DFT results

We ran rigid-ion Morse (force field) on ordered Ge$_{0.75}$Si$_{0.25}$O$_2$ (P2/m) and found that its cell volume V (12 atoms) is 109.6 Å³ and its volume per atom is 9.134 Å³.

When Cu16FeGa15Se24S8 (P1) is calculated with DFT-r2SCAN, the conventional cell volume is 1340 Å³ and the number of formula units Z is 1.

When InGa3AlSb5 (Imm2) is calculated with PET-OMat-S (machine-learned potential), the unit-cell volume (20 atoms) is 626.1 Å³ and the volume per atom is 31.30 Å³.

We ran DFT-HSE06 on Rh$_4$Mo (I4/mmm) and found that its unit cell volume (10 atoms) is 138.5 Å³ and its volume per atom is 13.85 Å³.